- V2AlAs3 (vanadium aluminum arsenide) [P63mc, #186]: r2SCAN+rVV10 largest site-resolved magnetic moment 2.14 μB, μ_0M_s 0.00 T, magnitude of the spin polarization at the Fermi level 0.00 %, energy by which FM order is favored over the best competing order -63 meV per magnetic atom
- La2V2Ge3 [Immm]: r2SCAN largest site-resolved magnetic moment 1.64 μB, μ_0M_s 0.00 T, magnitude of the spin polarization at the Fermi level 0.00 %, energy by which FM order is favored over the best competing order -5 meV per magnetic atom
- Sr2Co(BO3)2 [C2/m, #12]: r2SCAN+U largest site-resolved magnetic moment 2.63 μB, μ_0M_s 0.00 T, energy by which FM order is favored over the best competing order -6 meV per magnetic atom
- Ti7CuAl4 intermetallic [Pm, #6]: r2SCAN largest site-resolved magnetic moment 1.10 μB, μ_0M_s 0.17 T, magnitude of the spin polarization at the Fermi level 30 %, energy by which FM order is favored over the best competing order 9 meV per magnetic atom